r2SCAN+rVV10 gives a-Si-Y-Al-O (cation ratio Si:Y:Al = 72:18:10) (remark: a learned potential made the glass; this method failed its lab check; its conductivities tend to be low) a Allen-Feldman thermal conductivity (600 K) of 0.963 W/(m K). DFT (r2SCAN) predicts that ZrTi2In5 (I4/mmm) has a shear modulus of 56.3 GPa, a Young's modulus of 140 GPa, a Poisson ratio of 0.25, a density of 7.67 g/cm³ and a hydrostatic bulk modulus of 91.6 GPa. DFT (r2SCAN) predicts that CaLa5Ga3 (P63/mcm) has a mean Bader basin volume (Ca) of 16.7 Å³, a mean Bader basin volume (La) of 27.4 Å³ and a mean Bader basin volume (Ga) of 36.0 Å³. DFT (r2SCAN) predicts that Pd2Au5Ga (Pbam) has a states at Fermi level with spin-orbit coupling of 0.27 per eV per atom. r2SCAN+rVV10 gives amorphous silicon zirconium oxynitride (Zr/(Si+Zr) = 0.25, N/(N+O) = 0.62) (remark: a learned potential made the glass) a mean Born charge (N) of -2.55 e, a mean Born charge (O) of -2.16 e, a mean Born charge (Si) of 3.37 e and a mean Born charge (Zr) of 4.58 e. r2SCAN+U predicts that monoclinic NaLaFeWO6 (P2_1, #4) has an elastic constant (C44) of 45.3 GPa, an elastic constant (C55) of 50.9 GPa, an elastic constant (C66) of 61.6 GPa, an elastic constant (C15) of 14.3 GPa, an elastic constant (C25) of -0.8 GPa and an elastic constant (C35) of 7.0 GPa. HISS+SOC predicts that CdHg2Zn2Se5 (R3m) has a mean electron effective mass of 0.09 electron masses. r2SCAN+U gives monoclinic Ba3CaCr4(PO4)8 (C2, #5) a formation energy of -2.66 eV per atom. r2SCAN+U predicts that ScCrF6 (Fm-3m) has a nearest neighbours (Cr–F) of 1.91 Å and a nearest neighbours (Sc–F) of 2.01 Å. r2SCAN+rVV10 gives rhombohedral TlErIn2Br6 (R3, #146) (remark: 4f levels left out) an energy above hull of 39 meV/atom, a density of 5.18 g/cm³ and a formation energy with spin-orbit coupling of -1.280 eV/atom. DFT (r2SCAN) predicts that monoclinic La11Ni4Ge6 (C2/m, #12) has an interband ε2 (3 eV) of 13 and an interband ε2 (5 eV) of 8.0. r2SCAN+U gives murdochite-type Ni6MnO8 (Fm-3m, #225) an energy above hull of 1 meV/atom and a density of 6.14 g/cm³.